[GGA-PBEsol] rhombohedral LiTaTeO6 (R3): volume of the unit cell (hexagonal axes) = 307.3 Å³, number of atoms in the cell = 27